First-principles data

## perovskite-type PrRh₃B
DFT (r2SCAN) results
bare plasma frequency ω$_{pl}$: 3.70 eV
RMS Fermi velocity: 3.83 ×10⁵ m/s
electrical resistivity times electron MFP: 16.7 ×10⁻¹⁶ Ω m²
charge-current spin polarization P$_j$: -30 %

## skutterudite Ge$_3$Ir$_2$S$_3$
derived from AMSET without the carriers' screening of phonons (r2SCAN's bands fitted to HSE06's, with spin-orbit coupling), and from the phonons' Boltzmann equation (r2SCAN) results
maximum p-type thermoelectric figure of merit at 600 K (κ$_L$ scaled from 300 K): 0.071

## SnGeO$_4$ [I4$_1$md], $\mathrm{H_{i}}$ center, at the chemical potential limit most favorable to the defect
r2SCAN with HSE06 band edges results
defect formation energy at the valence band maximum (q = +1): -1.80 eV
defect formation energy at the valence band maximum (q = 0): 1.24 eV

## Y$_{10}$Ta$_4$O$_{25}$ [Pm]
DFT (r2SCAN) results
conduction-band effective mass along b: 0.65 m₀
conduction-band effective mass along a: 1.9 m₀
electron effective mass perpendicular to the ab plane: 39 m₀

## PbS3 [P21/m], at 1.5 GPa
hybrid DFT (HSE06) results
E$_{onset}$ (α = 10 μm⁻¹): 1.292 eV
optical reflectivity at a wavelength of 589 nm: 43.78 %
index of refraction at 589 nm: 3.812
imaginary part of the refractive index at 589 nm: 1.992
index of refraction at 193 nm: 1.727
imaginary part of the refractive index at 193 nm: 1.726

## LaSc3S6 [P21/m], at 600 K
DFT (r2SCAN) results
median group velocity v$_g$ of the heat carriers in the most thermally resistive direction: 1.8 km/s
median lifetime of the phonons responsible for heat conduction along the hardest heat-flow direction: 4.5 ps

## orthorhombic SiP$_2$ [Pbam], electrons
r2SCAN with spin–orbit coupling results
(S²σ/τ)_max at T = 300 K subject to abs(S) ≥ 100 μV/K: 25 ×10¹⁰ W/(m K² s)

## Y$_6$AsTe$_5$ [C2/m]
r2SCAN+rVV10 results
resistivity–mean free path product along the worst axis: 35.4 ×10⁻¹⁶ Ω m²

## K$_2$Sn$_2$W$_3$O$_{12}$ [I2$_1$3]
DFT (r2SCAN) results
stabilization energy due to electron self-trapping: 1.06 eV
electron polaron level depth (E$_{CBM}$ − ε$_{pol}$): 2.55 eV
small electron polaron binding energy on a metal or metalloid site: 1.06 eV

## Ti2Se3 [R-3]
hybrid DFT (HSE06) results
electron effective mass m*: 1.00 m₀

## LiMnO$_4$·3H$_2$O [P6$_3$mc]
r2SCAN+rVV10 results
calculated smallest direct gap: 2.41 eV

## LiAgNp$_2$O$_2$Te$_2$ [P$\bar{4}$m2]
DFT (r2SCAN) results
density of states effective mass for electrons: 5.9 m₀
effective density of states in the conduction band at 300 K: 3.6e+20 per cm³
energy offset of the next same-spin conduction band: 0.00 eV
effective mass of a hole (m*$_h$): 4.0 m₀
valence band DOS mass: 3.3 m₀
valence-band effective DOS at 300 K: 1.5e+20 per cm³

## YCuGa$_6$ [P4/mmm]
DFT (r2SCAN) results
cell volume per atom: 17.8 Å³ per atom

## m-HfO$_2$, ($\mathrm{H_{i}}$–$\mathrm{N_{O}}$) defect complex
hybrid DFT (HSE06) results
remark: the host may rearrange around N_O–H_i(+6); N_O–H_i(+6) may not be converged
defect magnetic moment μ in the q = +6 state: 0 μB

## Sc$_3$Ir$_2$Sn [P4/mmm], $\mathrm{O_{i}}^{0}$ center, supercell size: 24 atoms, reference: pure elements
MACE-MPA-0 (machine-learned potential) results
defect formation enthalpy ΔH$_f$: -3.12 eV

## LaGaTeO$_6$ [P$\bar{3}$1c], T = 600 K
DFT (r2SCAN) results
third-order anharmonic force in classically sampled thermal configurations as a percent of the harmonic force: 18
percent 4-phonon contribution to τ⁻¹ of heat-carrying phonons: 8
percentage of κ$_{lat}$ carried by phonon coherences: 13

## chalcopyrite CuAlS2 [I-42d]
DFT-PBEsol results
lowest optical phonon frequency at Γ (imaginary shown as negative): 81.57 cm^-1
average κ$_L$ at 300 K: 7.737 W/(m·K)
basal-plane (⊥ c) lattice thermal conductivity at T = 300 K: 7.703 W/(m·K)
lattice thermal conductivity parallel to c (300 K): 7.806 W/(m·K)
average lattice thermal conductivity of the isotopically pure crystal at 300 K: 7.767 W/(m·K)

## NiGe(BO$_3$)$_2$ [R$\bar{3}$]
r2SCAN+DMFT at 600 K with no U on the anions results
E(α = 5 μm⁻¹) in DMFT (insulator): 5.1 eV
solar-weighted absorptance of a 200 nm layer from dynamical mean-field theory: 0.0 %
DMFT absorption coefficient at 633 nm: 0.0 per μm
reflectivity at 633 nm (DMFT): 10 %
paramagnetic band gap in the DMFT optical calculation: 4.4 eV

## CuS₃SnY [Cmcm, orthorhombic], 119Sn Mössbauer resonance
DFT (r2SCAN) results
chemical isomer shift of tin relative to SnO$_2$ or CaSnO$_3$: 4.08 mm/s
quadrupole splitting ΔE$_Q$ of Sn: 0.37 mm/s
zz component of the Sn electric-field-gradient tensor in its principal axis system: -4.07 ×10²¹ V/m²
EFG asymmetry (Sn): 0.75

## C$_{10}$H$_{10}$Br$_2$Cl$_4$CoN$_2$ [P$\bar{1}$]
r2SCAN+rVV10 results
electron effective mass m*: 6.90 m₀

## La2AuZn4Si3 [P-4m2]
DFT (r2SCAN) results
resistivity–mean free path product along the worst axis: 125 ×10⁻¹⁶ Ω m²

## Y$_7$RuI$_{12}$ [R$\bar{3}$]
r2SCAN+rVV10 results
⟨q$_{Bader}$⟩(Y): 1.70 e
⟨q$_{Bader}$⟩(Ru): -3.19 e
⟨q$_{Bader}$⟩(I): -0.73 e

## MgCuAs [Pnma]
DFT (r2SCAN) results
total magnetic moment per atom: 0.00 μ_B/atom

## Rh2CrAl [Fm-3m]
r2SCAN with spin–orbit coupling results
MAE: -0.32 meV per magnetic atom

## La6CuZn5 [Immm]
DFT (r2SCAN) results
⟨q$_{Bader}$⟩(La): 1.13 e
⟨q$_{Bader}$⟩(Cu): -1.27 e
⟨q$_{Bader}$⟩(Zn): -1.10 e

## Y$_3$Cu$_2$Ga$_7$ [Cmmm]
DFT (r2SCAN) results
bare plasma frequency ω$_{pl}$: 4.60 eV
RMS Fermi velocity: 6.31 ×10⁵ m/s
electrical resistivity times electron MFP: 15.7 ×10⁻¹⁶ Ω m²
lowest plasma frequency ω$_p$: 2.60 eV
max. plasma freq.: 5.53 eV
best-axis ρλ: 11.5 ×10⁻¹⁶ Ω m²

## orthorhombic SrSnO3 [Pnma], at 300 K
DFT (r2SCAN) results
Λ$_{median}$ of heat-carrying phonons: 27 nm
median group speed of heat-conducting phonon modes: 3.2 km/s
median phonon lifetime (heat-carrying modes): 8.7 ps

## Y$_2$Cu$_2$In [P4/mbm]
DFT (r2SCAN) results
one-dimensional r.m.s. amplitude of vibration of yttrium atoms at 0 K: 0.042 Å
one-dimensional r.m.s. amplitude of vibration of copper atoms at 0 K: 0.048 Å
one-dimensional r.m.s. amplitude of vibration of indium atoms at 0 K: 0.042 Å

## ScZnSn$_2$ [P4/mmm]
DFT (r2SCAN) results
absolute value of the nuclear quadrupole coupling constant of zinc: 6.24 MHz
highest Zn NQR frequency: 1.87 MHz
zz component of the Sn electric-field-gradient tensor in its principal axis system: 17.0 ×10²¹ V/m²
EFG asymmetry (Sn): 0.41

## PdP$_2$ [C2/c], (001)-oriented surface, half a plane of Pd termination above P, from the bulk band edges
hybrid DFT (HSE06) results
surface ionization energy: 5.48 eV

## AcZn$_3$N$_3$ [P6$_3$/m]
hybrid DFT (HSE06) results
calculated E$_{gap}$: 1.50 eV

## Na$_4$TlIn$_3$O$_8$ [R$\bar{3}$m]
DFT (r2SCAN) results
vib. free energy (50 K): 52 meV atom⁻¹
vib. free energy (100 K): 50 meV atom⁻¹
vib. free energy (200 K): 40 meV atom⁻¹
vib. free energy (298 K): 20 meV atom⁻¹
vib. free energy (600 K): -78 meV atom⁻¹
vib. free energy (1000 K): -266 meV atom⁻¹